Computed values

ilmenite-type LiO<sub>3</sub>Ta by GGA-PBEsol => cell volume V (hexagonal axes) 333.7 Å³, number of atoms in the cell 30